Task: estimate the PBEsol result for the Sc-Zn compound Sc2Zn (No. 139).
Answer: lowest zone-center optical phonon frequency (negative if imaginary) 161.2 cm⁻¹, R(589 nm) 51.02 %, RI at 589 nm 2.539, optical constant k at λ = 589 nm 2.865, RI at 193 nm 1.456 and optical constant k at λ = 193 nm 2.132